* TlTbP2Se6 (P21): r²SCAN+rVV10 and r²SCAN electron Fröhlich coupling constant 1.94, binding energy of the electron polaron 31 meV, effective mass of the electron polaron 2.0 mₑ, α_h 1.67, hole-polaron binding energy E_b 26 meV, hole polaron effective mass 1.4 mₑ
* Y6UO12 (R-3): r²SCAN electron Fröhlich coupling constant 11.9, average energy of the polar longitudinal-optic modes 68 meV
* BiScIn2O6 (R3): r²SCAN electron Fröhlich coupling constant 2.84, binding energy of the electron polaron 192 meV, effective mass of the electron polaron 2.7 mₑ, α_h 4.92, hole-polaron binding energy E_b 344 meV, average energy of the polar longitudinal-optic modes 65 meV
* BaB2S4 (Cc): r²SCAN electron Fröhlich coupling constant 3.18, binding energy of the electron polaron 74 meV, effective mass of the electron polaron 2.4 mₑ, average energy of the polar longitudinal-optic modes 22 meV
* ScBiS3 (P21/m): r²SCAN+rVV10 and r²SCAN electron Fröhlich coupling constant 1.63, binding energy of the electron polaron 54 meV, effective mass of the electron polaron 1.0 mₑ, α_h 1.44, hole-polaron binding energy E_b 48 meV, hole polaron effective mass 0.80 mₑ
* ZnPtF6 (R-3): r²SCAN electron Fröhlich coupling constant 4.39, binding energy of the electron polaron 225 meV, effective mass of the electron polaron 9.2 mₑ, α_h 4.97, hole-polaron binding energy E_b 257 meV, average energy of the polar longitudinal-optic modes 48 meV
* RbHTeOF4 (C2/c): r²SCAN electron Fröhlich coupling constant 7.23, average energy of the polar longitudinal-optic modes 36 meV
* Ag2InGaO4 (P-3m1): r²SCAN electron Fröhlich coupling constant 0.760, binding energy of the electron polaron 46 meV, effective mass of the electron polaron 0.37 mₑ, average energy of the polar longitudinal-optic modes 60 meV
* Ti3MgLa2Sr2O12 (P1): r²SCAN electron Fröhlich coupling constant 3.08, binding energy of the electron polaron 239 meV, effective mass of the electron polaron 3.0 mₑ, average energy of the polar longitudinal-optic modes 75 meV
* Ga3Ba3N5 (C2/c): r²SCAN electron Fröhlich coupling constant 1.46, binding energy of the electron polaron 57 meV, effective mass of the electron polaron 0.44 mₑ, average energy of the polar longitudinal-optic modes 38 meV
* OsO3F2 (P21/c): r²SCAN+rVV10 and r²SCAN electron Fröhlich coupling constant 5.46, binding energy of the electron polaron 226 meV, α_h 7.82, average energy of the polar longitudinal-optic modes 38 meV
* beta-MgMoO4 (C2/m): r²SCAN electron Fröhlich coupling constant 5.00, binding energy of the electron polaron 379 meV, effective mass of the electron polaron 17 mₑ, average energy of the polar longitudinal-optic modes 71 meV